First-principles data

PtV₂S₆ (space group C2/m) by r2SCAN+rVV10 → elastic modulus c11 49.9 GPa, elastic modulus c12 12.2 GPa, elastic modulus c13 20.9 GPa, elastic modulus c22 166 GPa, elastic modulus c23 43.9 GPa, elastic modulus c33 185 GPa
Lu₂ZrO₅ (space group Cmcm), chlorine atom occupying an oxygen lattice site (Cl_O), at (0, 0.05, 0.62), Wyckoff 8f, defect E_form minimized over allowed chemical potentials by r2SCAN with HSE06 band edges → formation energy for EF in the middle of the band gap -0.04 eV
Hf₂RuAl₃ (space group P6₃/mmc), (101̄0) surface by PBEsol → workfunction 3.85 eV
EuIrSn₂ (space group Cmcm) by r2SCAN → Eu 5d partial density of states at the Fermi level per eV per Eu atom 0.33, Eu 4f partial density of states at the Fermi level per eV per Eu atom 0.83, Ir 5d partial density of states at the Fermi level per eV per Ir atom 0.37, Sn 5s partial density of states at the Fermi level per eV per Sn atom 0.040, Sn 5p partial density of states at the Fermi level per eV per Sn atom 0.23